{"formula": "W2CuNi", "sg": "P4/mmm", "xc": "DFT (PBEsol)", "mean ρ0 × λ over crystal directions [10⁻¹⁶ Ω m²]": 7.474, "in-plane ρ0 × λ (⊥ c) [10⁻¹⁶ Ω m²]": 6.925, "out-of-plane (c-axis) ρλ product [10⁻¹⁶ Ω m²]": 8.880, "Hill-averaged Poisson ratio": 0.362}